Calculated properties

Task: estimate the PBEsol result for GaSb (Tl knock-on, strain +2.2%).
Answer: energy of the Frenkel pair 2.86 eV